Calculated properties

MgAl$_{2}$ZrO$_{6}$ (R32) / PET-OMat-S (machine-learned potential) / unit-cell volume (hexagonal axes): 290.2 Å³ / number of formula units Z: 3
VMoSi$_{2}$C$_{4}$ (P3m1) / DFT (PBEsol) / unit-cell volume: 88.21 Å³ / number of formula units Z: 1 / volume per atom: 11.03 Å³